DFT results

r²SCAN+D4 run on Cs2AgAs (space group Cmcm), +4.5% biaxial strain in the (001) plane finished: lowest zone-center optical phonon frequency (negative if imaginary) = 33.98 cm-1, mean high-frequency relative permittivity = 6.215, zero-frequency electronic refractive index (directional average) = 2.493